Calculated properties

When a (210) slab of strontium monosilicide [Pnma, No. 62] is calculated with DFT (r2SCAN), the activation barrier Ea for dissociative adsorption of NH3(g) calculated with the r2SCAN functional is 0.02 eV, the r²SCAN barrier height ΔE‡ for dissociating adsorbed NH3 is 0.81 eV, the r2SCAN transition-state energy for NH3 dissociation is 0.02 eV, the r2SCAN molecular adsorption energy of NH3 is -0.80 eV and the r2SCAN dissociative adsorption energy of NH3 (adjacent fragments) is -1.12 eV.